First-principles data

Crystal & Space group & Case & Method & Result & measured \\
\hline
rhombohedral Ca2Y2Zn3 & R-3m, rhombohedral & - & DFT-r2SCAN & convex hull distance ΔE_hull 76 meV atom⁻¹; cohesive energy 2.63 eV/atom; density of states at the Fermi level 0.46 per eV per atom; unenhanced Sommerfeld coefficient γ 7.56 mJ/(mol K²); density ρ 4.12 g/cc & - \\
tetragonal Au2RhIn & I-4m2, tetragonal & - & DFT-r2SCAN & convex hull distance ΔE_hull 75 meV atom⁻¹; cohesive energy 3.85 eV/atom; density of states at the Fermi level 0.30 per eV per atom; unenhanced Sommerfeld coefficient γ 2.84 mJ/(mol K²); density ρ 14.89 g/cc; energy of formation including the spin-orbit interaction -0.192 eV/atom & - \\
rhombohedral NbRuTe & R-3m, rhombohedral & - & r²SCAN+rVV10 & convex hull distance ΔE_hull 84 meV atom⁻¹; cohesive energy 5.65 eV/atom; density of states at the Fermi level 0.62 per eV per atom; unenhanced Sommerfeld coefficient γ 4.38 mJ/(mol K²); density ρ 7.77 g/cc; energy of formation including the spin-orbit interaction -0.324 eV/atom & - \\
monoclinic Y3Pt4Ga2 & C2/m, monoclinic & - & DFT-r2SCAN & convex hull distance ΔE_hull 27 meV atom⁻¹; cohesive energy 5.72 eV/atom; density of states at the Fermi level 0.64 per eV per atom; unenhanced Sommerfeld coefficient γ 13.68 mJ/(mol K²); density ρ 11.01 g/cc; energy of formation including the spin-orbit interaction -1.166 eV/atom & - \\
tetragonal VPd8 & I4/mmm, tetragonal & - & DFT-r2SCAN & convex hull distance ΔE_hull 0.0 meV atom⁻¹; cohesive energy 4.34 eV/atom; density of states at the Fermi level 1.02 per eV per atom; unenhanced Sommerfeld coefficient γ 21.60 mJ/(mol K²); density ρ 11.36 g/cc & - \\
tetragonal GeSi2 & I-4m2, tetragonal & - & PET-OMAD-S (machine-learned potential) & lowest ω_opt(Γ) (< 0 if imaginary) 94.13 cm^-1; coefficient of linear expansion at 300 K averaged over the three principal axes 3.338 ppm/°C; Grüneisen coefficient at a temperature of 300 K 0.479; isobaric heat capacity at 300 K 63.48 J/(mol K); S at 298.15 K 72.18 J/(mol K) & - \\
Ag3In with 1/15 of the Ag sublattice occupied by Ni & - & - & DFT-r2SCAN & volume change on formation from the elements -6.46 %; formation enthalpy ΔHf -0.0201 eV/atom; decomposition energy (compound minus competing phases) 0.039 eV/atom & - \\
BaGa2Sn2 & I4/mmm & - & DFT-r2SCAN & convex hull distance ΔE_hull 35 meV atom⁻¹; cohesive energy 3.28 eV/atom; density of states at the Fermi level 0.32 per eV per atom; unenhanced Sommerfeld coefficient γ 3.80 mJ/(mol K²); density ρ 6.34 g/cc; energy of formation including the spin-orbit interaction -0.429 eV/atom & - \\
hexagonal Ta6FeP2 & P-62m, hexagonal & - & PBEsol+DMFT & electronic specific-heat coefficient γ 18.054 mJ/(mol K²) & - \\
YMg5Pt6 & P2/m & - & DFT-r2SCAN & convex hull distance ΔE_hull 47 meV atom⁻¹; cohesive energy 4.83 eV/atom; density of states at the Fermi level 0.24 per eV per atom; unenhanced Sommerfeld coefficient γ 6.8 mJ/(mol K²); density ρ 11.59 g/cc; energy of formation including the spin-orbit interaction -0.899 eV/atom & - \\
monoclinic Mn2Fe5Pt3 & P2/m, monoclinic & on the lattice of Mn2Fe5Ni3 & PBEsol+DMFT & electronic specific-heat coefficient γ 59.55 mJ/(mol K²) & - \\
orthorhombic Pd3Au2Zn & Cmmm, orthorhombic & - & DFT-r2SCAN & convex hull distance ΔE_hull 10 meV atom⁻¹; cohesive energy 3.73 eV/atom; density of states at the Fermi level 0.26 per eV per atom; unenhanced Sommerfeld coefficient γ 3.72 mJ/(mol K²); density ρ 13.87 g/cc; energy of formation including the spin-orbit interaction -0.297 eV/atom & - \\
orthorhombic VAl2Fe & Cmme, orthorhombic & - & PBEsol+DMFT & electronic specific-heat coefficient γ 12.488 mJ/(mol K²) & - \\
ε-cobalt monosilicide (CoSi) & - & -1.5% uniaxial strain along [111] & PBEsol+DMFT & electronic specific-heat coefficient γ 0.956 mJ/(mol K²) & unstrained CoSi (P213): Sommerfeld coefficient = 1.3 mJ/(mol K²) \\
LaRu3Si2 & P6/mmm & - & DFT-r2SCAN & convex hull distance ΔE_hull 94 meV atom⁻¹; cohesive energy 6.05 eV/atom; density of states at the Fermi level 0.26 per eV per atom; unenhanced Sommerfeld coefficient γ 3.60 mJ/(mol K²); density ρ 8.27 g/cc & - \\
monoclinic Ni3Rh & C2/m, monoclinic & - & DFT-r2SCAN & convex hull distance ΔE_hull 17 meV atom⁻¹; cohesive energy 4.83 eV/atom; density of states at the Fermi level 1.02 per eV per atom; unenhanced Sommerfeld coefficient γ 9.56 mJ/(mol K²); density ρ 10.04 g/cc & - \\
orthorhombic Hf2TiAl & Pmma, orthorhombic & - & DFT-r2SCAN & convex hull distance ΔE_hull 76 meV atom⁻¹; cohesive energy 5.45 eV/atom; density of states at the Fermi level 0.55 per eV per atom; unenhanced Sommerfeld coefficient γ 5.20 mJ/(mol K²); density ρ 9.26 g/cc; energy of formation including the spin-orbit interaction -0.201 eV/atom & - \\
tetragonal Zr8C4O & P-4m2, tetragonal & - & DFT-r2SCAN & phonon contribution to the entropy (T = 50 K) 16 J/(mol K); phonon contribution to the entropy (T = 100 K) 74 J/(mol K); phonon contribution to the entropy (T = 200 K) 196 J/(mol K); phonon contribution to the entropy (T = 298 K) 295 J/(mol K); phonon contribution to the entropy (T = 600 K) 498 J/(mol K); phonon contribution to the entropy (T = 1000 K) 658 J/(mol K) & - \\
monoclinic Ba2GaSn2 & C2/m, monoclinic & - & DFT-r2SCAN & convex hull distance ΔE_hull 57 meV atom⁻¹; cohesive energy 3.37 eV/atom; density of states at the Fermi level 0.32 per eV per atom; unenhanced Sommerfeld coefficient γ 3.75 mJ/(mol K²); density ρ 5.69 g/cc; energy of formation including the spin-orbit interaction -0.687 eV/atom & - \\
cubic VMn2 & Fd-3m, cubic & - & PBEsol+DMFT & electronic specific-heat coefficient γ 23.337 mJ/(mol K²) & - \\
orthorhombic Pd3SnO6 & Cmmm, orthorhombic & - & DFT-r2SCAN & convex hull distance ΔE_hull 114 meV atom⁻¹; cohesive energy 4.08 eV/atom; density of states at the Fermi level 0.35 per eV per atom; unenhanced Sommerfeld coefficient γ 8.3 mJ/(mol K²); density ρ 7.58 g/cc; energy of formation including the spin-orbit interaction -0.819 eV/atom & - \\
tetragonal MnNi2Pd & P4/mmm, tetragonal & - & DFT-r2SCAN & convex hull distance ΔE_hull 61 meV atom⁻¹; cohesive energy 4.37 eV/atom; density of states at the Fermi level 0.48 per eV per atom; unenhanced Sommerfeld coefficient γ 4.52 mJ/(mol K²); density ρ 9.28 g/cc & - \\
tetragonal HfCuZn4 & P4/mmm, tetragonal & - & DFT-r2SCAN & convex hull distance ΔE_hull 78 meV atom⁻¹; cohesive energy 2.82 eV/atom; density of states at the Fermi level 0.34 per eV per atom; unenhanced Sommerfeld coefficient γ 4.86 mJ/(mol K²); density ρ 9.52 g/cc; energy of formation including the spin-orbit interaction -0.129 eV/atom & - \\
hexagonal ThAu2 & P6/mmm, hexagonal & - & DFT-r2SCAN & convex hull distance ΔE_hull 0.0 meV atom⁻¹; cohesive energy 5.04 eV/atom; density of states at the Fermi level 0.53 per eV per atom; unenhanced Sommerfeld coefficient γ 3.72 mJ/(mol K²); density ρ 15.23 g/cc; energy of formation including the spin-orbit interaction -0.808 eV/atom & - \\